1. Na2Sn(OH)6 (R-3, no. 148): r²SCAN+rVV10 exfoliation energy per unit area 30.6 meV/Å², E_exfol/atom 61 meV per atom, exfoliation energy E_exf with the layer frozen at its bulk geometry 39.6 meV/Å²
2. YAsSe4 (P-1, no. 2): r²SCAN+rVV10 mean Y Bader volume 15.5 Å3, mean As Bader volume 17.3 Å3, mean Se Bader volume 33.1 Å3
3. NbMo3N2 (P4mm, no. 99): DFT-PBEsol mass per unit volume 9.48 g/cm3, E_hull (compound itself excluded from the hull) 35 meV per atom, DOS at the Fermi level 0.39 per eV per atom
4. MnPd2As (Fm-3m, no. 225): DFT (r2SCAN) magnetization 0.84 T, spin polarization ratio at the Fermi level -5 %
5. YCuSe2 (P2/m, no. 10), Y monovacancy, at (0, 0, 0) on Wyckoff site 1a, growth optimized to form this defect: r²SCAN with HSE06 band edges midgap formation energy 0.98 eV
6. Sc2Ru3Sn (Cmmm): DFT (r2SCAN) Sc 3d contribution to N(EF) in states per eV per Sc atom 0.25, Ru 4d contribution to N(EF) in states per eV per Ru atom 0.70, Sn 5s contribution to N(EF) in states per eV per Sn atom 0.026, Sn 5p contribution to N(EF) in states per eV per Sn atom 0.30
7. La2O2(SO4) (C2/c, no. 15), substitutional Ca on the La site: hybrid DFT (HSE06) (+2/+1) charge transition level above the VBM 1.00 eV, (+2/+1) charge transition level below the CBM 5.79 eV, (+1/-1) charge transition level above the VBM 1.28 eV, (+1/-1) charge transition level below the CBM 5.51 eV
8. Mn3Po2Te (Pmmn, no. 59): r²SCAN+rVV10 formation energy -0.41 eV/atom
9. YAuSnTe3 (P21/m): r²SCAN+rVV10 E_hull 74 meV per atom, atomization energy per atom 3.93 eV/atom, mass per unit volume 7.29 g/cm3, ΔEf with SOC -0.725 eV/atom
10. Ag3Ga3Sn (P63/mmc, no. 194): DFT (r2SCAN) width of the hyperbolic region 0.00 eV, mean imaginary part of the interband dielectric function from 800 to 2500 nm 69
11. CaMg2In (Pmmn, no. 59): DFT (r2SCAN) Mg NQCC (absolute value) 3.91 MHz, highest-frequency Mg NQR line 1.17 MHz, principal component of the electric field gradient at the indium site 6.75 ×10²¹ V/m², EFG asymmetry (In) 0.14, In NQCC (absolute value) 126 MHz, highest-frequency In NQR line 21.0 MHz
12. Sc2CSb (R-3m, no. 166): DFT (r2SCAN) plasma frequency 4.41 eV, Fermi velocity vF (rms) 6.97 ×10⁵ m/s, interconnect figure of merit ρλ 21.2 ×10⁻¹⁶ Ω m², smallest intraband plasma frequency 1.27 eV, largest intraband plasma frequency 5.32 eV, resistivity scaling figure of merit ρλ for the best axis 15.0 ×10⁻¹⁶ Ω m²